At the r2SCAN+rVV10 level, Ca3Au2Bi3 in Cmcm shows a plasma frequency of 2.77 eV, an rms band velocity at the Fermi level of 5.03 ×10⁵ m/s, a product of electrical resistivity ρ and carrier mean free path λ of 33.8 ×10⁻¹⁶ Ω m², an ωp,min of 2.74 eV, a largest principal plasma frequency of 2.79 eV and a resistivity–mean free path product along the best axis of 30.8 ×10⁻¹⁶ Ω m².